Computed values

PBEsol predicts that Be1 Li1 P1 in P-6m2 has a frequency of the lowest Γ-point optical mode (negative values denote imaginary frequencies) of -314.0 cm⁻¹.

HSE06 predicts that PbHfO3 in Ima2 (+4.5% shear strain between [001] and [010]) has an electron effective mass of 0.41 mₑ.

LDA predicts that rubidium substituting for barium in Ba1 K1 Sb1 in P6_3/mmc (1-in-12 replacement) (remark: doubtful: it includes the strain energy of another functional's geometry) has a substitution energy of 1.5 eV.

r2SCAN+rVV10 predicts that Cm2Se2S in Cmcm has a Cm 6d PDOS per atom integrated over occupied states of 1.9, a Cm 5f PDOS per atom integrated over occupied states of 7.1, a centre of the filled Cm 5f band with respect to the valence band maximum of -3.21 eV, a Se 4p electron count per atom (filled states) of 4.6, a Se 4p-band center vs. VBM (occupied states) of -2.51 eV and a S 3p electron count per atom (filled states) of 4.6.

r2SCAN+rVV10 predicts that C22H18CuEr2N2O18 in P-1 (remark: 4f levels left out) has a calculated VBM–CBM gap of 1.9 eV.

HSE06 + SOC predicts that electrons in Li2SnSe3 in Cc has a maximum PF/τ at 300 K of 5.7 ×10¹⁰ W/(m K² s), a maximum PF/τ at 600 K of 15 ×10¹⁰ W/(m K² s) and a maximum PF/τ at 900 K of 24 ×10¹⁰ W/(m K² s).

r2SCAN + SOC gives Cr4 Cu1 Te8 Zn1 in F-43m a Cu orbital moment for magnetization along the a axis of 0.003 μB and a Cr orbital moment for magnetization along the a axis of 0.013 μB.

r2SCAN predicts that orthorhombic strontium hafnate in Pnma has an optical dielectric constant of 4.08, an ε_ionic of 25.4, an optical index n of 2.02, a birefringence of 0.009, a normal-incidence reflectance below the band gap of 0.114 and an electronic polarizability of 8.26 Å³ per formula unit.

TM predicts that N3 O1 Zr4 in Cmmm has a N(E) within ~0.2 eV of EF of 0.376 states/eV per atom.

PBEsol gives Al1 Ca1 Cl4 F2 In1 in C2 a maximum zone-centre phonon frequency ω_max of the modelled cell of 642.6 cm⁻¹ and a ΔE_mix vs. P312 CaInAlF6 and P312 CaInAlCl6 of -13.14 meV/atom.

r2SCAN gives Cu2 Ga1 S3 in Cc an atomic volume of 18 Å3/atom.

r2SCAN predicts that Cr1 Fe1 Sb1 in F-43m has a Cr 3d electron count per atom (filled states) of 5.0, an occupied Cr 3d band center relative to the Fermi level of -2.23 eV, a Fe 3d electron count per atom (filled states) of 6.8, an occupied Fe 3d band center relative to the Fermi level of -3.08 eV, a Sb 5s electron count per atom (filled states) of 1.6 and an occupied Sb 5s band center relative to the Fermi level of -10.26 eV.

r2SCAN+rVV10 predicts that monolayer SnS on Pb(111) has a work of adhesion W_adh for rigid separation of 0.469 J m⁻², an equilibrium interlayer distance deq of 3.256 angstrom, a WF of the contact of 3.834 eV and a vacuum level shift on adding the 2D layer of 0.022 eV.

r2SCAN+rVV10 predicts that silicon-boron-carbon-nitrogen glass (24 at.% Si, 20 at.% B, 38 at.% C and 18 at.% N, 3.048 g/cc) (remark: a learned potential made the glass; this method failed its lab check; its conductivities tend to be low) has a κAF at 100 K of 0.504 W m-1 K-1, a κAF at 150 K of 0.868 W m-1 K-1, a κAF at 200 K of 1.17 W m-1 K-1, a κAF at 250 K of 1.40 W m-1 K-1, a κAF at 400 K of 1.82 W m-1 K-1 and a κAF at 500 K of 1.96 W m-1 K-1.

PBEsol gives Hf1 Mo1 S8 Sn2 in C2/m (+1.6% (001) biaxial strain) an atomic volume of 23 Å3/atom.

r2SCAN shifted to the HSE06 gap predicts that ZnV2O6 (zinc metavanadate) in P-31m has a direct optical absorption onset E_onset at 1 μm⁻¹ of 2.87 eV, a calculated onset energy in excess of the band gap Eg of 0.11 eV, a direct optical absorption onset E_onset at 10 μm⁻¹ of 3.07 eV, a direct-transition absorption coefficient α(589 nm) of 0.00 per μm and an ideal PCE at 0.5 μm absorber thickness (direct transitions only) of 5.8 %.

PET-OMat-S (machine-learned potential) gives Cd1 Pb1 Se4 Sn2 in Cmmm a bulk modulus K of 50 GPa.

r2SCAN and r2SCAN+rVV10 gives MgHg2Se2S in Cmc21 a highest linear electro-optical (Pockels) coefficient of 11.8 pm/V, a largest product of the cubed refractive index and the Pockels coefficient of 230 pm/V and a largest electro-optic n³r normalised to the permittivity along the field of 14.6 pm/V.

SevenNet-l3i5+D3(BJ) (machine-learned potential) predicts that Au1 Cs2 Na1 O1 in P4/mmm (remark: without LO-TO splitting) has a highest-frequency Γ mode without LO–TO splitting of 422 cm⁻¹.

Stillinger-Weber (force field) gives Cd6 S2 Se1 Te3 in P3m1 (-1.6% (10-10) biaxial strain) an atomic volume of 29 Å3/atom.

r2SCAN+rVV10 gives Bi1 K1 Na1 Rb1 Te3 in P2_13 a ρ_calc of 4.66 g/cm³, a formation energy with respect to competing phases of 34 meV/atom and an atomisation energy per atom of 2.75 eV/atom.

r2SCAN with HSE06 band edges gives lithium substituting for strontium in O8 Sr2 Ti3 in C2/m a no. of unpaired e⁻ (charge +2) of 1, a no. of unpaired e⁻ (charge +1) of 0.00 and a no. of unpaired e⁻ (charge -1) of 0.00.

r2SCAN gives Na2 Np1 O6 Sn1 in P2_1/c an effective electron mass in the b direction of 1.4 mₑ, an effective electron mass in the a direction of 2.1 mₑ and an out-of-plane (⊥ ab) electron effective mass m* of 5.2 mₑ.

r2SCAN+rVV10 gives Ge6W8Mo3As6Te5Se2S15 in P3 a formation enthalpy of -0.5 eV/atom.